Calculated properties

Formula	Space group	System	Theory	Remark	Result	experiment
Al2 Ge1 N4 Zn1	Pmn21	temperature: 600	self-consistent phonons (a learned potential corrected by r2SCAN, on DFT's structure as the potential relaxed it when warm)	-	S_vib (600 K, SCPH, r2SCAN-corrected MLIP) 215.2 J/(mol K); lowest temperature of dynamical stability from SCPH with an r2SCAN-corrected MLIP 0.0 K; SCPH anharmonicity σ at T = 600 K excluding zero-point fluctuations (interatomic potential corrected to the r2SCAN level) 0.21	-
MnB (manganese monoboride)	I41/amd	-	PBEsol+DMFT	-	electronic specific heat coefficient 33.44 mJ/(mol K²)	MnB (Pnma): Sommerfeld coefficient 5.48 mJ/(mol K²)
ReO3F (rhenium trioxyfluoride)	P2/c	-	r2SCAN+rVV10	-	50 K vibrational entropy 14.0 J/(mol K); 100 K vibrational entropy 34.0 J/(mol K); 200 K vibrational entropy 73.5 J/(mol K); 298 K vibrational entropy 106.0 J/(mol K); 600 K vibrational entropy 177.5 J/(mol K); 1000 K vibrational entropy 237.0 J/(mol K)	-
Se0.38Te0.33As0.29 glass	-	-	r2SCAN+rVV10	a learned potential made the glass	vibrational contribution to the entropy at 300 K 5.48 k_B per atom; zero-point vibrational energy (ZPVE) 22.5 meV/atom	-
Mn1 Pd8 Pt2	C2/m	-	DFT (r2SCAN)	-	E_hull 17 meV/atom; cohesive energy of the solid 4.46 eV/atom; density of states at the Fermi energy 1.12 per eV per atom; Sommerfeld constant without mass enhancement 29.0 mJ/(mol K²); mass density 13.09 g/cc; formation energy E_f calculated with spin–orbit coupling (SOC) -0.158 eV/atom	-
Ag2CO3	P21/m	at 8 GPa	DFT (PBEsol)	-	lowest ω_opt(Γ) (< 0 if imaginary) 19.46 1/cm; coefficient of linear expansion at 300 K averaged over the three principal axes 9.728 10⁻⁶/K; macroscopic Grüneisen parameter at 300 K 1.109; isobaric heat capacity Cp at T = 300 K 106.32 J/(mol K); S at 298.15 K 145.80 J/(mol K)	Ag2CO3 (P21/m) at ambient pressure: heat capacity 112.3 J/(mol K) (298 K), standard entropy 167.4 J/(mol K) (298 K)
Co3 Ni2	R-3m	(11-20)-oriented surface, 3.7 Å thick film	PBEsol+DMFT	-	electronic specific heat coefficient 134.95 mJ/(mol K²)	-
Bi1 Ga1 Mg14	P-6m2	-	DFT (r2SCAN)	-	E_hull 56 meV/atom; cohesive energy of the solid 1.84 eV/atom; density of states at the Fermi energy 0.35 per eV per atom; Sommerfeld constant without mass enhancement 13.4 mJ/(mol K²); mass density 2.86 g/cc; formation energy E_f calculated with spin–orbit coupling (SOC) -0.020 eV/atom	-
ordered Ba0.5Sr0.5FeRhP2	C222	-	PBEsol+DMFT	-	electronic specific heat coefficient 6.015 mJ/(mol K²)	-
C8H5NiS5	P21	at a pressure of 6 GPa	PBEsol+DMFT	-	electronic specific heat coefficient 13.47 mJ/(mol K²)	-
Al5 Ni1 Sc3	P-62m	(10-10)-oriented surface, 5.8 Å thick film	PBEsol+DMFT	-	electronic specific heat coefficient 26.505 mJ/(mol K²)	-
Rb2(H3PO4)(SeO4)	Pc	-	DFT (r2SCAN)	-	heat capacity at constant volume (50 K) 80 J/(mol K); heat capacity at constant volume (100 K) 130 J/(mol K); heat capacity at constant volume (200 K) 188 J/(mol K); heat capacity at constant volume (298 K) 228 J/(mol K); heat capacity at constant volume (600 K) 300 J/(mol K); heat capacity at constant volume (1000 K) 336 J/(mol K)	-
YAsS	Pnma	-	DFT (r2SCAN)	-	cohesive energy of the solid 5.11 eV/atom; density of states at the Fermi energy 0.007 per eV per atom; Sommerfeld constant without mass enhancement 0.048 mJ/(mol K²); mass density 5.21 g/cc	-
Sr2ZnGa7	P-4m2	-	DFT (r2SCAN)	-	E_hull 0.0 meV/atom; cohesive energy of the solid 2.96 eV/atom; density of states at the Fermi energy 0.26 per eV per atom; Sommerfeld constant without mass enhancement 6.1 mJ/(mol K²); mass density 5.86 g/cc	-
N7 P4 Rb1	Pnma	-	DFT (r2SCAN)	-	heat capacity at constant volume (50 K) 22 J/(mol K); heat capacity at constant volume (100 K) 58 J/(mol K); heat capacity at constant volume (200 K) 122 J/(mol K); heat capacity at constant volume (298 K) 170 J/(mol K); heat capacity at constant volume (600 K) 246 J/(mol K); heat capacity at constant volume (1000 K) 277 J/(mol K)	-
VRuCoPt	Pmmm	-	PBEsol+DMFT	-	electronic specific heat coefficient 7.580 mJ/(mol K²)	-